DFT results

* amorphous silicon yttrium aluminum oxynitride (Si0.63Y0.25Al0.12O1.253N0.374): r²SCAN+rVV10 (remark: a learned potential made the glass) isochoric specific heat capacity from harmonic phonons at 100 K 0.210 kJ/(kg K), isochoric specific heat capacity from harmonic phonons at 150 K 0.338 kJ/(kg K), isochoric specific heat capacity from harmonic phonons at 200 K 0.445 kJ/(kg K), isochoric specific heat capacity from harmonic phonons at 250 K 0.533 kJ/(kg K), isochoric specific heat capacity from harmonic phonons at 300 K 0.605 kJ/(kg K), isochoric specific heat capacity from harmonic phonons at 400 K 0.709 kJ/(kg K)
* amorphous Si81Ca19 oxynitride with 14% N: r²SCAN+rVV10 (remark: a learned potential made the glass) isochoric specific heat capacity from harmonic phonons at 100 K 0.256 kJ/(kg K), isochoric specific heat capacity from harmonic phonons at 150 K 0.407 kJ/(kg K), isochoric specific heat capacity from harmonic phonons at 200 K 0.532 kJ/(kg K), isochoric specific heat capacity from harmonic phonons at 250 K 0.637 kJ/(kg K), isochoric specific heat capacity from harmonic phonons at 300 K 0.724 kJ/(kg K), isochoric specific heat capacity from harmonic phonons at 400 K 0.854 kJ/(kg K)
* amorphous Se0.72Sb0.28: r²SCAN+rVV10 (remark: a learned potential made the glass) isochoric specific heat capacity from harmonic phonons at 100 K 0.209 kJ/(kg K), isochoric specific heat capacity from harmonic phonons at 150 K 0.239 kJ/(kg K), isochoric specific heat capacity from harmonic phonons at 200 K 0.253 kJ/(kg K), isochoric specific heat capacity from harmonic phonons at 250 K 0.260 kJ/(kg K), isochoric specific heat capacity from harmonic phonons at 300 K 0.264 kJ/(kg K), isochoric specific heat capacity from harmonic phonons at 400 K 0.268 kJ/(kg K)
* amorphous zirconium hafnium oxide (Hf/(Zr+Hf) = 0.47): r²SCAN+rVV10 (remark: a learned potential made the glass) isochoric specific heat capacity from harmonic phonons at 100 K 0.138 kJ/(kg K), isochoric specific heat capacity from harmonic phonons at 150 K 0.212 kJ/(kg K), isochoric specific heat capacity from harmonic phonons at 200 K 0.271 kJ/(kg K), isochoric specific heat capacity from harmonic phonons at 250 K 0.314 kJ/(kg K), isochoric specific heat capacity from harmonic phonons at 300 K 0.345 kJ/(kg K), isochoric specific heat capacity from harmonic phonons at 400 K 0.385 kJ/(kg K)
* amorphous Ge18Te72Se10: r²SCAN+rVV10 (remark: a learned potential made the glass) isochoric specific heat capacity from harmonic phonons at 100 K 0.177 kJ/(kg K), isochoric specific heat capacity from harmonic phonons at 150 K 0.198 kJ/(kg K), isochoric specific heat capacity from harmonic phonons at 200 K 0.207 kJ/(kg K), isochoric specific heat capacity from harmonic phonons at 250 K 0.212 kJ/(kg K), isochoric specific heat capacity from harmonic phonons at 300 K 0.215 kJ/(kg K), isochoric specific heat capacity from harmonic phonons at 400 K 0.217 kJ/(kg K)
* amorphous Hf0.78Sc0.22O1.89: r²SCAN+rVV10 (remark: a learned potential made the glass) isochoric specific heat capacity from harmonic phonons at 500 K 0.360 kJ/(kg K), isochoric specific heat capacity from harmonic phonons at 600 K 0.372 kJ/(kg K)
* amorphous Te0.69Sb0.16Se0.15: r²SCAN+rVV10 (remark: a learned potential made the glass) isochoric specific heat capacity from harmonic phonons at 100 K 0.176 kJ/(kg K), isochoric specific heat capacity from harmonic phonons at 150 K 0.192 kJ/(kg K), isochoric specific heat capacity from harmonic phonons at 200 K 0.199 kJ/(kg K), isochoric specific heat capacity from harmonic phonons at 250 K 0.202 kJ/(kg K), isochoric specific heat capacity from harmonic phonons at 300 K 0.204 kJ/(kg K), isochoric specific heat capacity from harmonic phonons at 400 K 0.206 kJ/(kg K)
* amorphous In0.4Sn0.29Ge0.19Zn0.12O1.68: r²SCAN+rVV10 (remark: a learned potential made the glass) isochoric specific heat capacity from harmonic phonons at 500 K 0.464 kJ/(kg K), isochoric specific heat capacity from harmonic phonons at 600 K 0.479 kJ/(kg K)
* amorphous Ge0.39Se0.31Ga0.3: r²SCAN+rVV10 (remark: a learned potential made the glass) isochoric specific heat capacity from harmonic phonons at 100 K 0.222 kJ/(kg K), isochoric specific heat capacity from harmonic phonons at 150 K 0.273 kJ/(kg K), isochoric specific heat capacity from harmonic phonons at 200 K 0.298 kJ/(kg K), isochoric specific heat capacity from harmonic phonons at 250 K 0.312 kJ/(kg K), isochoric specific heat capacity from harmonic phonons at 300 K 0.319 kJ/(kg K), isochoric specific heat capacity from harmonic phonons at 400 K 0.327 kJ/(kg K)
* amorphous As0.42Te0.35Ge0.23: r²SCAN+rVV10 (remark: a learned potential made the glass) isochoric specific heat capacity from harmonic phonons at 100 K 0.195 kJ/(kg K), isochoric specific heat capacity from harmonic phonons at 150 K 0.229 kJ/(kg K), isochoric specific heat capacity from harmonic phonons at 200 K 0.244 kJ/(kg K), isochoric specific heat capacity from harmonic phonons at 250 K 0.253 kJ/(kg K), isochoric specific heat capacity from harmonic phonons at 300 K 0.257 kJ/(kg K), isochoric specific heat capacity from harmonic phonons at 400 K 0.262 kJ/(kg K)
* amorphous Ti0.68Bi0.32O1.84: r²SCAN+rVV10 (remark: a learned potential made the glass) isochoric specific heat capacity from harmonic phonons at 500 K 0.488 kJ/(kg K), isochoric specific heat capacity from harmonic phonons at 600 K 0.504 kJ/(kg K)
* amorphous Ge23Se46S31: r²SCAN+rVV10 (remark: a learned potential made the glass) isochoric specific heat capacity from harmonic phonons at 100 K 0.239 kJ/(kg K), isochoric specific heat capacity from harmonic phonons at 150 K 0.297 kJ/(kg K), isochoric specific heat capacity from harmonic phonons at 200 K 0.331 kJ/(kg K), isochoric specific heat capacity from harmonic phonons at 250 K 0.351 kJ/(kg K), isochoric specific heat capacity from harmonic phonons at 300 K 0.363 kJ/(kg K), isochoric specific heat capacity from harmonic phonons at 400 K 0.377 kJ/(kg K)